Calculated properties

compound, symmetry, system, method, remark, result
Ag2Ta4O11, R-3c, point defect Ag_{i}, DD-RSH-CAM, further charges may be stable, transition level above valence band (+2/+1) 0.98 eV; transition level below conduction band (+2/+1) 4.11 eV; transition level above valence band (+1/-1) 4.68 eV; transition level below conduction band (+1/-1) 0.42 eV
LaCo2GeSi, I4mm, -, DFT-r2SCAN, "metallic, and in good metals electrons carry most of the heat", electronic thermal conductivity by Wiedemann Franz at 300 K 37 W/(m K); bulk over shear modulus 1.52; longitudinal sound speed 5.33 km/s; transverse sound speed 3.15 km/s; mean sound speed 3.49 km/s; Debye temperature 407 K; minimum lattice thermal conductivity 0.99 W/(m K)
Wadsley–Roth Nb12WO33, -, "(001)-oriented surface, terminated by a half layer of O, with O and Nb beneath, from the bulk band edges", DFT-r2SCAN, -, surface electron affinity 5.30 eV
YMn2SnSi, I4mm, -, MVS, -, density of states within about 0.4 eV of the Fermi level 0.612 states/eV per atom; largest spin moment on one atom 3.217 μB
MgAl3GeN5, P2_1, -, DFT-r2SCAN, -, net moment 0.00 μB/atom
NaLiTeF6, P42nm, -, DFT-r2SCAN, -, electron density of states mass 13 m_e; effective density of conduction states at 300 K 1.2e+21 per cm³; distance to the next conduction band 0.00 eV; hole mass 6.2 m_e; hole density of states mass 23 m_e; effective density of valence states at 300 K 2.9e+21 per cm³
BaCrV2O8, P-3m1, -, r2SCAN+U, has imaginary modes; without LO-TO splitting, top optical phonon 965 cm-1
LaScB12, P4/mmm, -, DFT-r2SCAN, -, quadrupole coupling size (Sc) 1.65 MHz; highest NQR line (Sc) 0.353 MHz
Hf4GaC2As, P-6m2, -, DFT-r2SCAN, -, bulk modulus 161 GPa
Mo4CrMn3, P4/mmm, -, DFT (LDA), -, net moment 0.33 μB/atom
Al0.49P0.3B0.21Ox glass, -, -, r2SCAN+rVV10, a learned potential made the glass, density 2.52 g/cm³
Cu3TaS4 (copper tantalum sulfide), Pmn2_1, -, DFT-r2SCAN, -, hole mass (along b) 0.68 m_e; hole mass (along a) 1.2 m_e; hole mass (along c) 1.2 m_e